Compound & Symmetry & Case & Functional & Remark & Result \\
\hline
SrGeTeO$_6$ & #149 & native tellurium interstitial & r2SCAN with HSE06 band edges & further charges may be stable & (+1/0) CTL above the VBM 3.73 eV; (+1/0) CTL below the CBM 1.40 eV \\
Sc$_2$Ta$_3$TiFe$_6$ & #107 & - & PET-OMat-S (machine-learned potential) & - & polycrystalline shear wave velocity 2.873 km/s; elastic Debye temperature θ$_D$ 392.9 K \\
chalcopyrite copper aluminum ditelluride (110) grown on tetragonal AlInAs$_2$(100) [zincblende (110)] & - & - & r2SCAN+rVV10 with HSE06 band edges & not checked against measurements & valence-band offset (film minus the substrate) 0.11 eV; conduction-band offset (film minus the substrate) 0.82 eV \\
CaP & #189 & neutral calcium vacancy, Wyckoff site 3g, x = 0.64, y = 0, z = 0.5, calcium-rich environment & r2SCAN & - & defect formation enthalpy ΔH$_f$ 4.10 eV \\